First-principles data

orthorhombic perovskite lanthanum titanium oxynitride (No. 74) by r²SCAN -> distance between the nearest titanium and oxygen atoms 1.98 angstrom, distance between the nearest titanium and nitrogen atoms 2.02 angstrom, distance between the nearest lanthanum and nitrogen atoms 2.44 angstrom
CaO8Rb2Se2 (No. 166), -1.5% (0001) biaxial strain by PET-OMat-S (machine-learned potential) -> mean atomic volume 16.2 A^3/atom
Mg3O8Si2Zn (No. 8) by r2SCAN+D4 -> mean atomic volume 8.7 A^3/atom
Nb3Rh2Ti (No. 99) by PET-OMat-S (machine-learned potential) -> elastic modulus C11 262.5 GPa, elastic modulus C12 124.3 GPa, elastic modulus C13 161.2 GPa, elastic modulus C33 239.3 GPa, elastic modulus C44 -9.58 GPa
Br3RbV (No. 194) by mTASK (remark: not the ground state) -> net magnetic moment μ 0.60 μB/atom
amorphous As38Si29Se33 by r2SCAN+rVV10 (remark: a learned potential made the glass) -> dens. 3.800 g/cm3, elastic modulus (E) 25.928 GPa, ⟨CN⟩ 2.953, bond length averaged over all bonds 2.378 angstrom, energy of formation ΔEf -0.137 eV per atom
Ni5Si3 (No. 38) by r²SCAN -> compression modulus 181 GPa
zinc-blende ZnS, vacant sulfur site neighboring the hydrogen interstitial (Va_S–H_i) by HSE -> ε(3+/+) − Ev 0.24 eV, Ec − ε(3+/+) 3.13 eV, ε(+/-) − Ev 2.54 eV, Ec − ε(+/-) 0.84 eV